Calculations on UFe2Ge2 (space group I4/mmm, #139) with r2SCAN (remark: doubtful) yield a unit-cell volume (Z = 2) of 168.7 Å³. With r2SCAN, we obtain for orthorhombic SrPtAs$_{2}$O$_{5}$ (space group Pnma, no. 62) a cell volume V of 554.8 Å³ and a number of atoms in the cell of 36. With MS1, we obtain for monoclinic Sc$_{4}$AsSe$_{4}$ (space group C2/m, no. 12) a cell volume V (Z = 2) of 411.8 Å³. With r2SCAN, we obtain for orthorhombic KNa$_{2}$GaO$_{3}$ (space group Pnma, no. 62) a unit cell volume (28 atoms) of 403.5 Å³ and a volume per atom of 14.41 Å³. With PBEsol, we obtain for trigonal germanium carbide (space group P3m1, no. 156) a cell volume (28 atoms) of 332.7 Å³ and a volume per atom of 11.88 Å³. Calculations on Hg3SSeTe (space group P3m1, #156) with PET-OMat-S+D3(BJ) (machine-learned potential) yield a cell volume V of 361.3 Å³ and a number of atoms in the cell of 12. Calculations on orthorhombic NiGe (space group Pnma) with r2SCAN yield a unit cell volume of 106.3 Å³ and a number of atoms in the cell of 8. With SevenNet-l3i5 (machine-learned potential), we obtain for hafnium zirconate (space group Pban, no. 50) a cell volume V (12 atoms) of 138.0 Å³ and a volume per atom of 11.50 Å³. Calculations on BiSbSeTe2 (space group P2/m) with rVV10 yield a volume of the unit cell of 331.5 Å³ and a number of formula units Z of 2. With r2SCAN+rVV10, we obtain for Mg2Sc2Se5 (space group P2/m) a cell volume V of 1605 Å³ and a number of formula units Z of 8. Calculations on orthorhombic BaZn$_{2}$O$_{3}$ (space group Immm, no. 71) with SevenNet-0 (machine-learned potential) yield a unit-cell volume (12 atoms) of 166.2 Å³ and a volume per atom of 13.85 Å³. Calculations on cubic NaCaP (space group F-43m, no. 216) with r2SCAN yield a unit cell volume of 308.8 Å³ and a number of formula units Z of 4. Calculations on orthorhombic RhAsS (space group Pca2$_{1}$, no. 29) with HSE06 yield a conventional cell volume of 192.4 Å³ and a number of formula units Z of 4. With r2SCAN+rVV10, we obtain for tetragonal Mg$_{3}$Hg$_{2}$Se$_{5}$ (space group I-4m2, no. 119) a cell volume V of 543.0 Å³ and a number of formula units Z of 2. Calculations on Sn5Cd2Se3Te4 (space group Imm2) with PET-OMAD-S (machine-learned potential) yield a conventional cell volume (28 atoms) of 778.2 Å³. Calculations on tetragonal Nb$_{3}$Au (space group P4/nmm, no. 129) with HSE06 yield a unit cell volume of 141.5 Å³ and a number of formula units Z of 2. Calculations on monoclinic Si$_{2}$S$_{3}$O (space group C2, no. 5) with HSE12s yield a unit cell volume of 248.1 Å³ and a number of atoms in the cell of 12. Calculations on orthorhombic CsYMgSe$_{3}$ (space group Cmcm, no. 63) with r2SCAN yield a unit cell volume (24 atoms) of 764.2 Å³. With r2SCAN, we obtain for K5AuI4 (space group C2/m) a volume of the conventional unit cell of 863.5 Å³ and a number of formula units Z of 2. Calculations on tetragonal AlIrTeO$_{6}$ (space group P4$_{2}$nm, no. 102) with HSE06 yield a cell volume V (18 atoms) of 185.4 Å³ and a volume per atom of 10.30 Å³. With HSE06, we obtain for tetragonal ZnTl$_{2}$Se$_{4}$ (space group P-42m, no. 111) a unit cell volume of 200.4 Å³ and a number of atoms in the cell of 7. Calculations on CsRbNi12In14 (space group P2/m) with r2SCAN+rVV10 yield a cell volume of 1122 Å³ and a number of atoms in the cell of 56. With r2SCAN, we obtain for monoclinic AuAs$_{2}$ (space group C2/c, no. 15) a unit cell volume of 262.2 Å³, a number of formula units Z of 4 and a volume per atom of 21.85 Å³. With r2SCAN, we obtain for orthorhombic CuMgVO$_{4}$(OH) (space group P2$_{1}$2$_{1}$2$_{1}$, no. 19) a conventional cell volume (Z = 4) of 366.8 Å³.